Computed values

1. C15 CaIr2 in Fd-3m: r²SCAN formation energy per atom -0.5 eV atom⁻¹
2. La$_{3}$Ni$_{2}$Zn$_{9}$ in Immm: r²SCAN L* 82, a* (CIELAB colour) 1, b* 1, chroma in the CIE L*a*b* colour space 1
3. AgMg2InSe4 in I-42m, holes: HSE06 + spin-orbit coupling maximum PF/τ at 300 K with a Seebeck coefficient of at least 100 μV/K in magnitude 10 ×10¹⁰ W/(m K² s)
4. Y$_{2}$Au$_{3}$Zn in Fmmm: r²SCAN worst-axis ρ$_{0λ}$ 16.1 ×10⁻¹⁶ Ω m²
5. PbGe2I6 in R-3m: r2SCAN+rVV10 number of 6s electrons per lead atom in filled states 2.0, occupied Pb 6s band centre relative to the VBM -7.08 eV, number of 6p electrons per lead atom in filled states 1.6, number of 4s electrons per germanium atom in filled states 2.0, occupied Ge 4s band centre relative to the VBM -6.47 eV, number of 4p electrons per germanium atom in filled states 1.9
6. Mg$_{5}$Pt$_{6}$Al(001) surface in Immm, slab thickness = 18.7 Å: OFR2 (remark: doubtful: it includes the strain energy of another functional's geometry) surface energy 1.6 J/m²
7. Ti2NbAu in P4/mmm: r²SCAN position of the reflectivity dip 400 nm, dip reflectance 50 %
8. Al$_{6}$TcO$_{12}$ in R$\bar{3}$: HSE (remark: the magnetic order is undecided) ferromagnetic stabilization energy relative to the lowest competing magnetic order 0.0 meV per magnetic atom
9. GaCr$_{3}$S$_{5}$ in P1: r²SCAN C$_{24}$ 8.0 GPa, C$_{25}$ 1.0 GPa, C$_{26}$ 1.1 GPa, C$_{34}$ 7.7 GPa, C$_{35}$ 0.8 GPa, C$_{36}$ -0.5 GPa
10. monoclinic BiKP4O12 in P2_1/c: r²SCAN energy above the ground-state hull 0.0 meV atom⁻¹, crystal binding energy relative to isolated atoms 5.08 eV atom⁻¹, mass density 3.80 g/cm³, ΔE$_{f}$ with SOC -2.221 eV atom⁻¹
11. CuS(0001) deposited on ZrTe(11$\bar{2}$0): r2SCAN+rVV10 interface separation energy 2.24 J/m², minimum distance across the interface d$_{min}$ 2.53 Å, contact potential difference 0.211 eV
12. Cu3Ga3SiSe8 in P-4: HSE volume per atom 23 A^3/atom
13. SiTeS in I2$_{1}$2$_{1}$2$_{1}$: r²SCAN compression modulus 23 GPa
14. Sr$_{3}$Y$_{3}$MgTe$_{8}$ in R$\bar{3}$m: r2SCAN+rVV10 density of states at the Fermi level 0.24 per eV per atom
15. Na$_{2}$BaH$_{4}$ in Cmcm: r2SCAN+rVV10 energy above the ground-state hull 64 meV atom⁻¹, crystal binding energy relative to isolated atoms 2.37 eV atom⁻¹, mass density 2.72 g/cm³
16. Ta$_{3}$In in P4/mmm: DFT-LDA electronic density of states near the Fermi level (within about 0.4 eV) 0.596 states/eV per atom
17. Sr$_{2}$CaHf$_{3}$O$_{9}$ in Pm: r²SCAN (remark: doubtful) hole eff. mass (directional harmonic avg.) 1.023 m0
18. AuRhS$_{2}$ in R$\bar{3}$m: r2SCAN + spin-orbit coupling (remark: The undoped crystal's own electrons and holes change the coefficient by 10 μV/K or more up to 10¹⁸ per cm³ at 600 K and up to 10¹⁹ at 900 K, and the second set's often at heavier doping and lower temperature too. Those values, of which some even have their sign reversed, hang on the gap, and on giving electrons and holes the same relaxation time. r2SCAN usually makes a gap too narrow. HSE06 gives these bands a gap of 1.53 eV) intrinsic Seebeck coefficient at 600 K -428 μV/K, intrinsic Seebeck coefficient at 900 K -292 μV/K
19. MnPtCl$_{6}$ in C2: r2SCAN+U+rVV10 energy above the ground-state hull 0.0 meV atom⁻¹, mass density 4.03 g/cm³, ΔE$_{f}$ with SOC -1.017 eV atom⁻¹
20. SnGe7Te8 in R3m: r2SCAN+rVV10 energy above the ground-state hull 30 meV atom⁻¹, crystal binding energy relative to isolated atoms 3.31 eV atom⁻¹, mass density 6.13 g/cm³, ΔE$_{f}$ with SOC -0.058 eV atom⁻¹
21. TiAgCu$_{4}$ in F$\bar{4}$3m, [001]–[110] shear strain: +1.5%: HSE electronic density of states near the Fermi level (within about 0.2 eV) 0.484 states/eV per atom, total energy per atom referenced to zero strain 0.667 meV atom⁻¹, shear stress component 1.082 GPa
22. YCr(BO3)2 in R-3: r2SCAN+U averaged Y self-IFC 198 N/m, averaged Cr self-IFC 372 N/m, averaged B self-IFC 616 N/m, averaged O self-IFC 339 N/m
23. RbAg$_{3}$S$_{2}$ in C2/m, Ba$_\text{Rb}$ center, growth conditions most conducive to defect formation: r2SCAN with HSE06 band edges formation energy in the +1 charge state with the Fermi level at the valence band maximum -0.06 eV, formation energy in the 0 charge state with the Fermi level at the valence band maximum 1.06 eV
24. NiSn$_{4}$ in I4/mmm, (001) in-plane biaxial strain of +1.2%: GGA-PBEsol electronic density of states near the Fermi level (within about 0.2 eV) 0.504 states/eV per atom, total energy per atom referenced to zero strain 3.053 meV atom⁻¹, average in-plane stress (tensile positive) 1.670 GPa
25. vertical PtSSe/Mo$_{x}$W$_{1-x}$Te$_{2}$ (x = 0.25) heterostructure of monolayers: HSE06 with r2SCAN's spin-orbit shift computed band gap of the bottom layer 1.223 eV, computed band gap of the top layer 2.111 eV
26. Te$_{2}$O$_{3}$F$_{2}$ in P$\bar{1}$: PBEsol+D3(BJ) computed min. direct gap 3.384 eV
27. Ni2In-type strontium fluoride, conduction-band electrons: HSE06 + spin-orbit coupling thermopower S with 1e+18 carriers/cm³ at 900 K -552 μV/K, thermopower S with 1e+19 carriers/cm³ at 900 K -355 μV/K, thermopower S with 1e+20 carriers/cm³ at 900 K -171 μV/K
28. C$_{2}$H$_{6}$Se$_{2}$ in Fdd2: r2SCAN+rVV10 effective hole mass parallel to b 1.2 m0, hole mass parallel to the c-axis 1.3 m0, hole effective mass along [100] 40 m0
29. SnGeO$_{4}$ in Cmmm: r²SCAN volume per atom 11 A^3/atom
30. BiSeCl (bismuth selenochloride) in P6$_{3}$mc: PET-OMat-S+D3(BJ) (machine-learned potential) Hill shear modulus 12.80 GPa, Hill-averaged Young's modulus 32.92 GPa, second-order elastic constant C$_{11}$ 59.22 GPa, second-order elastic constant C$_{12}$ 23.01 GPa, second-order elastic constant C$_{13}$ 14.00 GPa, second-order elastic constant C$_{33}$ 28.86 GPa
31. ZrSn$_{2}$ in P6$_{2}$22: r²SCAN bare plasma frequency ω$_{pl}$ 4.37 eV, v$_{F}$,rms 6.27 ×10⁵ m/s, product of electrical resistivity ρ and carrier mean free path λ 16.8 ×10⁻¹⁶ Ω m², ħω_p,min 4.08 eV, largest principal value of ω$_{p}$ 4.51 eV, ρλ product along the best axis 15.5 ×10⁻¹⁶ Ω m²
32. Sr(OH)$_{2}$ (strontium hydroxide) in Pnma, Sr$_\text{i}$ center: r2SCAN with HSE06 band edges (remark: further charges may be stable) (+2/+1) charge transition level above the VBM 4.93 eV, (+2/+1) charge transition level below the CBM 0.99 eV, (+1/0) charge transition level above the VBM 5.11 eV, (+1/0) charge transition level below the CBM 0.80 eV